| Crystal | Space group | Theory | Result |
|---|---|---|---|
| Ge2O7Sm2 | C2/m, no. 12 | r2SCAN meta-GGA | density 5.69 g/cm³; energy above competing phases 24 meV/atom |
| C12H14N2O2S2 | P-1 | r2SCAN+rVV10 | distance to the next valence band 0.00 eV |